DFT results

At the DFT (r2SCAN) level, the Nb-Mo compound Nb15Mo (Cmmm) shows a reflectance at a wavelength of 450 nm of 58 %, a reflectance at a wavelength of 550 nm of 56 %, a reflectance at a wavelength of 633 nm of 57 % and a reflectance at a wavelength of 650 nm of 57 %. According to DFT (r2SCAN), Sc5Ru2 (C2/c) has a reflectance at a wavelength of 450 nm of 54 %, a reflectance at a wavelength of 550 nm of 53 %, a reflectance at a wavelength of 633 nm of 51 % and a reflectance at a wavelength of 650 nm of 51 %. According to r²SCAN+rVV10, Ba2GeAsP (P21/m) has a reflectance at a wavelength of 450 nm of 32 %, a reflectance at a wavelength of 550 nm of 32 %, a reflectance at a wavelength of 633 nm of 34 % and a reflectance at a wavelength of 650 nm of 37 %. According to DFT (r2SCAN), Pd6AuSb (palladium gold antimonide) (P4/mmm) has a reflectance at a wavelength of 450 nm of 57 %, a reflectance at a wavelength of 550 nm of 57 %, a reflectance at a wavelength of 633 nm of 63 % and a reflectance at a wavelength of 650 nm of 64 %. At the DFT (r2SCAN) level, the Ta-W compound TaW7 (P4/mmm) shows a reflectance at a wavelength of 450 nm of 52 %, a reflectance at a wavelength of 550 nm of 54 %, a reflectance at a wavelength of 633 nm of 58 % and a reflectance at a wavelength of 650 nm of 58 %. According to DFT (r2SCAN), the Ba-Fe-Ga compound BaFe2Ga9 (P6/mmm) has a reflectance at a wavelength of 450 nm of 59 %, a reflectance at a wavelength of 550 nm of 63 %, a reflectance at a wavelength of 633 nm of 61 % and a reflectance at a wavelength of 650 nm of 60 %. According to DFT (r2SCAN), the Ag-Au-Zn compound AgAu2Zn (Imm2) has a reflectance at a wavelength of 450 nm of 54 %, a reflectance at a wavelength of 550 nm of 77 %, a reflectance at a wavelength of 633 nm of 88 % and a reflectance at a wavelength of 650 nm of 89 %. According to DFT (r2SCAN), Ca3MnAl3Si2 (calcium manganese aluminum silicide) (P-62m) has a reflectance at a wavelength of 450 nm of 51 %, a reflectance at a wavelength of 550 nm of 53 %, a reflectance at a wavelength of 633 nm of 48 % and a reflectance at a wavelength of 650 nm of 47 %. According to DFT (r2SCAN), CaAg2Al (Pnma) has a reflectance at a wavelength of 450 nm of 66 %, a reflectance at a wavelength of 550 nm of 64 %, a reflectance at a wavelength of 633 nm of 66 % and a reflectance at a wavelength of 650 nm of 67 %. According to DFT (r2SCAN), LaNi6Si4 (lanthanum nickel silicide) (P-6m2) has a reflectance at a wavelength of 450 nm of 41 %, a reflectance at a wavelength of 550 nm of 49 %, a reflectance at a wavelength of 633 nm of 53 % and a reflectance at a wavelength of 650 nm of 52 %. According to r²SCAN+rVV10, Sb4Se3 (R-3m) has a reflectance at a wavelength of 450 nm of 60 %, a reflectance at a wavelength of 550 nm of 62 %, a reflectance at a wavelength of 633 nm of 58 % and a reflectance at a wavelength of 650 nm of 57 %. According to DFT (r2SCAN), the Ni-Rh-Pt compound NiRhPt6 (P4/mmm) has a reflectance at a wavelength of 450 nm of 72 %, a reflectance at a wavelength of 550 nm of 75 %, a reflectance at a wavelength of 633 nm of 75 % and a reflectance at a wavelength of 650 nm of 74 %. At the DFT (r2SCAN) level, the Rh-Ag-Sn compound RhAgSn4 (I4/mcm) shows a reflectance at a wavelength of 450 nm of 62 %, a reflectance at a wavelength of 550 nm of 61 %, a reflectance at a wavelength of 633 nm of 63 % and a reflectance at a wavelength of 650 nm of 64 %. At the DFT (r2SCAN) level, the Mn-Ni compound MnNi3 (P63/mmc) shows a reflectance at a wavelength of 450 nm of 57 %, a reflectance at a wavelength of 550 nm of 59 %, a reflectance at a wavelength of 633 nm of 59 % and a reflectance at a wavelength of 650 nm of 59 %. According to DFT (r2SCAN), Mg6AgGa (I4/mmm) has a reflectance at a wavelength of 450 nm of 88 %, a reflectance at a wavelength of 550 nm of 88 %, a reflectance at a wavelength of 633 nm of 87 % and a reflectance at a wavelength of 650 nm of 87 %. At the DFT (r2SCAN) level, the La-Au-In compound La3Au8In3 (Immm) shows a reflectance at a wavelength of 450 nm of 49 %, a reflectance at a wavelength of 550 nm of 61 %, a reflectance at a wavelength of 633 nm of 67 % and a reflectance at a wavelength of 650 nm of 67 %. At the DFT (r2SCAN) level, the Ba-Zn compound BaZn12 (I4/mmm) shows a reflectance at a wavelength of 450 nm of 78 %, a reflectance at a wavelength of 550 nm of 76 %, a reflectance at a wavelength of 633 nm of 75 % and a reflectance at a wavelength of 650 nm of 74 %. According to DFT (r2SCAN), the Sr-Pd-Cu compound Sr2PdCu2 (C2/m) has a reflectance at a wavelength of 450 nm of 45 %, a reflectance at a wavelength of 550 nm of 48 %, a reflectance at a wavelength of 633 nm of 50 % and a reflectance at a wavelength of 650 nm of 50 %. At the DFT (r2SCAN) level, CaSi (calcium silicide) (Cmcm) shows a reflectance at a wavelength of 450 nm of 43 %, a reflectance at a wavelength of 550 nm of 39 %, a reflectance at a wavelength of 633 nm of 36 % and a reflectance at a wavelength of 650 nm of 36 %. At the DFT (r2SCAN) level, the La-Ir-Cu compound La3Ir2Cu4 (C2/m) shows a reflectance at a wavelength of 450 nm of 54 %, a reflectance at a wavelength of 550 nm of 56 %, a reflectance at a wavelength of 633 nm of 55 % and a reflectance at a wavelength of 650 nm of 55 %. According to DFT (r2SCAN), the Sr-Cu-Ga compound SrCuGa3 (I4mm) has a reflectance at a wavelength of 450 nm of 53 %, a reflectance at a wavelength of 550 nm of 57 %, a reflectance at a wavelength of 633 nm of 65 % and a reflectance at a wavelength of 650 nm of 66 %. At the DFT (r2SCAN) level, Ca3Au2Ge3 (calcium gold germanide) (Cmcm) shows a reflectance at a wavelength of 450 nm of 49 %, a reflectance at a wavelength of 550 nm of 47 %, a reflectance at a wavelength of 633 nm of 43 % and a reflectance at a wavelength of 650 nm of 44 %. According to DFT (r2SCAN), La3Ni2Zn4 (C2/m) has a reflectance at a wavelength of 450 nm of 61 %, a reflectance at a wavelength of 550 nm of 59 %, a reflectance at a wavelength of 633 nm of 61 % and a reflectance at a wavelength of 650 nm of 62 %. At the DFT (r2SCAN) level, the Zr-Sn-Bi compound Zr6SnBi (Pm-3) shows a reflectance at a wavelength of 450 nm of 45 %, a reflectance at a wavelength of 550 nm of 56 %, a reflectance at a wavelength of 633 nm of 57 % and a reflectance at a wavelength of 650 nm of 57 %.